[r²SCAN] Nb5W (space group Cmmm): lowest optical phonon frequency at Γ (imaginary shown as negative) = 114.7 1/cm